Computed values

G0W0@r2SCAN predicts that LiSi2N3 (space group P31) has a calculated G0W0+SOC direct band gap of 7.44 eV and a calculated E_g,dir − E_g (G0W0+SOC) of 0.00 eV.
G0W0@r2SCAN (with r2SCAN's spin-orbit coupling added) gives Ba2CaBi2 (space group Cmc21) a calculated G0W0+SOC direct band gap of 1.40 eV and a calculated E_g,dir − E_g (G0W0+SOC) of 0.06 eV.
G0W0@r2SCAN (with r2SCAN's spin-orbit coupling added) gives cubic ordered ZnSe₀.₇₅S₀.₂₅ (space group P4̄3m) a calculated G0W0+SOC direct band gap of 2.79 eV and a calculated E_g,dir − E_g (G0W0+SOC) of 0.00 eV.